MoPt2 [Cmcm] | r2SCAN | formation energy relative to the convex hull 28 meV atom⁻¹ | energy of cohesion 6.02 eV atom⁻¹ | electronic DOS g(E_F) 0.69 per eV per atom | band value of the electronic specific heat coefficient 4.89 mJ/(mol K²) | mass density 17.79 g/cm3 | E_form (SOC) -0.344 eV atom⁻¹
Sc3CoAg2 [P4/mmm] | PBEsol+DMFT | electronic specific heat coefficient 15.084 mJ/(mol K²)
amorphous Ge35As28Se37 | r2SCAN+rVV10 (remark: a learned potential made the glass) | vibrational entropy at room temperature 4.64 k_B per atom | phonon zero-point energy 28.0 meV atom⁻¹
co-substituted Ag3Sn (Pd on 9/18 Ag sites, Pb on 1/6 Sn sites) | r2SCAN (remark: it fails the test of stability) | ΔV/V on formation from the elements -8.77 % | Δ_fH -0.286 eV/atom | E(compound) − E(competing phases) 0.053 eV/atom
IrNi3Cu4 [Cmm2] | PBEsol+DMFT | electronic specific heat coefficient 32.736 mJ/(mol K²)
TiAs [P63/mmc], +3% uniaxial strain along [11-20] | PBEsol+DMFT | electronic specific heat coefficient 2.604 mJ/(mol K²)
MoBe4C3 [P63/mmc], element: Mo | r2SCAN, harmonic | first phonon band gap edge ratio from r2SCAN (upper/lower, 1 when there is no gap) 1 | zero-point vibrational energy (ZPVE) from the r2SCAN meta-GGA 108.9 meV atom⁻¹ | lattice vibrational entropy (r2SCAN, T = 298 K) 64.0 J/(mol K) | average vibrational frequency of Mo (r2SCAN) 268 cm^-1 | mean force constant of Mo (r2SCAN) 454 N/m | RMS displacement of Mo along one axis at 0 K (r2SCAN) 0.0269 Å
YAl7N8 [Cm] | r2SCAN, harmonic | lattice vibrational entropy (r2SCAN, T = 298 K) 189 J/(mol K) | frequency of the top phonon branch at Γ at the r2SCAN level, ignoring LO-TO splitting 777 cm^-1 | frequency of the most unstable phonon mode from r2SCAN (negative, or 0 if all modes are stable) 0 cm^-1 | r2SCAN wavenumber of the lowest Γ-point optical phonon (negative when imaginary) 148 cm^-1 | average phonon frequency (r2SCAN) 489 cm^-1 | zero-point vibrational energy (ZPVE) from the r2SCAN meta-GGA 91.0 meV atom⁻¹
Mg2PdZn6 [C2/m] | r2SCAN | formation energy relative to the convex hull 67 meV atom⁻¹ | energy of cohesion 2.03 eV atom⁻¹ | electronic DOS g(E_F) 0.28 per eV per atom | band value of the electronic specific heat coefficient 5.94 mJ/(mol K²) | mass density 6.25 g/cm3
Ba2RuCuGa6 [R-3m] | r2SCAN | formation energy relative to the convex hull 83 meV atom⁻¹ | energy of cohesion 3.53 eV atom⁻¹ | electronic DOS g(E_F) 0.45 per eV per atom | band value of the electronic specific heat coefficient 10.5 mJ/(mol K²) | mass density 6.48 g/cm3
MgCrO4 [Cmcm] | PBEsol | lowest ω_opt(Γ) (< 0 if imaginary) 129.1 cm^-1 | average linear CTE at room temperature 10.48 ×10⁻⁶ K⁻¹ | heat-capacity-weighted average of the mode Grüneisen parameters at room temperature 0.803 | heat capacity C_p at room temperature 107.52 J/(mol K) | standard entropy at 298.15 K 104.88 J/(mol K)
LaSi2 [P6/mmm], spin-orbit: if heavy | r2SCAN with the coupling to phonons | Sommerfeld coefficient γ (r2SCAN, SOC-corrected where applicable) 10.48 mJ/(mol K²); vs experimental value: LaSi2 (ThSi2 type, I41/amd): Sommerfeld coefficient 6 mJ/(mol K²) (polycrystal)